tetragonal Mn2PdPt9 in P4/mmm
functional: r2SCAN meta-GGA
logarithmic derivative of the magnetic moment with respect to volume: 0.43
modulus of hydrostatic compression: 233 GPa

trigonal Cu3P2S8 in P-3m1
functional: r²SCAN+rVV10
logarithmic derivative of the magnetic moment with respect to volume: 0.00
modulus of hydrostatic compression: 21.0 GPa

monoclinic Sc2Hf3Co2 in C2/m
functional: r2SCAN meta-GGA
logarithmic derivative of the magnetic moment with respect to volume: 2.64
modulus of hydrostatic compression: 98.7 GPa

tetragonal CaY4 in I4/m
functional: r2SCAN meta-GGA
logarithmic derivative of the magnetic moment with respect to volume: 0.39
modulus of hydrostatic compression: 33.6 GPa

tetragonal Y5Mg4Al in P4/mmm
functional: r2SCAN meta-GGA
logarithmic derivative of the magnetic moment with respect to volume: -0.69
modulus of hydrostatic compression: 47.5 GPa

hexagonal SrMn2Al9 in P6/mmm
functional: r2SCAN meta-GGA
logarithmic derivative of the magnetic moment with respect to volume: 1.62
modulus of hydrostatic compression: 72.2 GPa

ThCr2Si2-type SrCo2P2
functional: r2SCAN meta-GGA
logarithmic derivative of the magnetic moment with respect to volume: 0.49
modulus of hydrostatic compression: 89.7 GPa

monoclinic Zr3Fe2Ga4 in C2/m
functional: r2SCAN meta-GGA
logarithmic derivative of the magnetic moment with respect to volume: 0.70
modulus of hydrostatic compression: 118 GPa

monoclinic VMn4Ga in C2/m
functional: r2SCAN meta-GGA
logarithmic derivative of the magnetic moment with respect to volume: 0.78
modulus of hydrostatic compression: 90.5 GPa

cubic Fe3Pd in Fm-3m
functional: r2SCAN meta-GGA
logarithmic derivative of the magnetic moment with respect to volume: 0.35
modulus of hydrostatic compression: 179 GPa

orthorhombic ScZr2Fe in Immm
functional: r2SCAN meta-GGA
logarithmic derivative of the magnetic moment with respect to volume: 3.20
modulus of hydrostatic compression: 89.8 GPa

monoclinic Ca2RhIrO6 in C2/m
functional: r2SCAN meta-GGA
logarithmic derivative of the magnetic moment with respect to volume: 0.05
modulus of hydrostatic compression: 173 GPa